Compound; Space group; System; Theory; Shortest distance between the two Ta atoms [Å]
TaTi9Rh6; P4/mmm, no. 123; middle impurity pair; r²SCAN; 4.359
Sc7TaAg4Zn4; I4/mmm, no. 139; middle impurity pair; r²SCAN; 3.294